BeAu on 3C-SiC(001) by r²SCAN with HSE06 band edges (remark: this method failed its lab check) → n-type Schottky barrier height 0.30 eV, p-type Schottky barrier height 1.92 eV
MgZrRhIn (F-43m) by PBEsol → minimum optical phonon frequency ω_min at the Γ point (imaginary modes negative) 80.65 cm⁻¹, average distance an electron travels between collisions at 300 K 3.186 nm
HfPtGa (P-62c) by r²SCAN → imaginary part of the interband dielectric function at 0.5 eV 27, imaginary part of the interband dielectric function at 0.75 eV 12, imaginary part of the interband dielectric function at 1 eV 18, imaginary part of the interband dielectric function at 1.25 eV 24, imaginary part of the interband dielectric function at 1.5 eV 27, imaginary part of the interband dielectric function at 2 eV 25
LuBiSi2O7 (C2, no. 5) by r²SCAN → mean atomic volume 13 Å3/atom
CaRhCoP2 (I-4m2), at 16 GPa by PBEsol → net magnetization 0.0 μB/atom
Mg2Rh3Zn (Cmmm, no. 65) by r²SCAN → 4d orbital population per Rh atom (occupied states) 8.8, DOS-weighted average of E − E_F over occupied Rh 4d states -1.80 eV, 3d orbital population per Zn atom (occupied states) 10, DOS-weighted average of E − E_F over occupied Zn 3d states -6.60 eV
Rb6ZrF12 (R-3) by HSE06 → maximum absolute local magnetic moment on F (atomic-sphere integration) 0.34 μB
Hf2GaC (R-3m, no. 166), +1.5% strain along the [11-20] axis, no transverse cell relaxation by r²SCAN → minimum optical phonon frequency ω_min at the Γ point (imaginary modes negative) 115.1 cm⁻¹
MgCdS2 (P1) by r²SCAN → m_e* (10° from [111]) 0.22 m_e, m_e* (24° from [10−1]) 0.24 m_e, m_e* (20° from [1−10]) 0.25 m_e
SrMg(110)/YAg(110) stack by r²SCAN+rVV10 → work of separation (WoS) 1.47 J m-2, shortest nearest-neighbour distance across the interface 2.97 Å, ΔΦ (SrMg relative to YAg) -0.430 eV
LaPd2Sb2 (P4/nmm, no. 129) by r²SCAN → imaginary part of the interband dielectric function at 0.5 eV 63, imaginary part of the interband dielectric function at 0.75 eV 46, imaginary part of the interband dielectric function at 1 eV 27, imaginary part of the interband dielectric function at 1.25 eV 15, imaginary part of the interband dielectric function at 1.5 eV 13, imaginary part of the interband dielectric function at 2 eV 16
Cs2AgAuTiS4 (C222, no. 21), 0.5 GPa by WC → mean atomic volume 26 Å3/atom